LDA run on B3 aluminium phosphide, +1.6% uniaxial strain along [001] finished: cell volume per atom = 20.2 Å³ per atom